* monoclinic Ge₄S₂SeTe in Cm: rev-vdW-DF2 unit-cell volume (32 atoms) 754.4 Å³, volume per atom 23.57 Å³